{"formula": "Ti₅V₈", "sg": "R-3m", "xc": "r2SCAN", "unit cell volume (hexagonal axes) [Å³]": 590.9, "number of atoms in the cell": 39}
{"formula": "ScGaAl₂N₄", "sg": "P1", "xc": "r2SCAN", "unit cell volume [Å³]": 185.3, "number of atoms in the cell": 16}